Simulation summary

1. cubic CuBr(110)/cubic Ge(110) heterojunction: HSE06 hybrid DFT (remark: not checked against measurements) VBO (CuBr − Ge) -0.97 eV, CBO (CuBr − Ge) 0.50 eV; vs measured: the interface of Ge with CuBr: valence band offset = 0.7 eV (in size, photoemission), conduction band offset = 1.6 eV (CuBr's edge is the higher, photoemission)
2. trigonal Te(10-10)/cubic LiBr(100) heterojunction: r2SCAN+rVV10 with HSE06 band edges VBO (Te − LiBr) 2.59 eV, CBO (Te − LiBr) -3.13 eV
3. P63/mmc K3Sb(10-10) on F-43m GaSb(110): r2SCAN+rVV10 with HSE06 band edges VBO (K$_3$Sb − GaSb) 0.01 eV, CBO (K$_3$Sb − GaSb) 0.27 eV
4. F-43m BeTe(100) on Fm-3m YN(100): r2SCAN+rVV10 with HSE06 band edges VBO (BeTe − YN) 0.968 eV, CBO (BeTe − YN) 2.29 eV